DFT results

[PBEsol] Cs2AgBiBr6 (Fm-3m): unit cell volume (Z = 4) = 1398 Å³, volume per atom = 34.96 Å³
[r²SCAN] KLiCu₂Se₂ (C2/m, no. 12): unit cell volume = 237.8 Å³, number of formula units Z = 2, volume per atom = 19.82 Å³
[PET-MAD-S 1.6 (machine-learned potential)] Sc₂LuAlO₆ (P-6m2, no. 187): unit cell volume (Z = 1) = 119.1 Å³
[PBE+D2] ordered InAs₀.₇₅P₀.₂₅ (P-43m, no. 215): unit cell volume = 215.7 Å³, number of atoms in the cell = 8
[PET-OMAD-S (machine-learned potential)] In₂GaSe₃ (P-3m1, no. 164): unit cell volume (Z = 1) = 139.7 Å³
[HSE06] YSc₂In₃Te₄S₂ (C2, no. 5): unit cell volume (24 atoms) = 707.0 Å³, volume per atom = 29.46 Å³
[PET-OMat-S (machine-learned potential)] TlGaSeTe (Fmmm): unit cell volume = 970.1 Å³, number of formula units Z = 8
[r²SCAN] Si5O4Se6 (I-4): unit cell volume (Z = 2) = 838.8 Å³
[HSE06] In₂Ge₂ScGaS₆ (C2, no. 5): unit cell volume (24 atoms) = 530.9 Å³
[SevenNet-0 (machine-learned potential)] TaSi₃C₄ (Amm2, no. 38): unit cell volume = 181.7 Å³, number of atoms in the cell = 16, volume per atom = 11.35 Å³
[r²SCAN] In₂Al (C2/c, no. 15): unit cell volume (12 atoms) = 280.2 Å³, volume per atom = 23.35 Å³
[HSE06] Ca₂HgO₃ (Immm, no. 71): unit cell volume (12 atoms) = 166.8 Å³
[PBEsol] Sc₃CuO (Cmcm, no. 63): unit cell volume = 311.5 Å³, number of formula units Z = 4
[HSE06] BaPdPO₆ (P312, no. 149): unit cell volume = 120.2 Å³, number of atoms in the cell = 9, volume per atom = 13.35 Å³
[PBEsol] Ta₁₀ZrV (C2/m, no. 12): unit cell volume = 421.6 Å³, number of formula units Z = 2
[PBEsol] SnSi3 (P-4m2): unit cell volume = 92.91 Å³, number of formula units Z = 1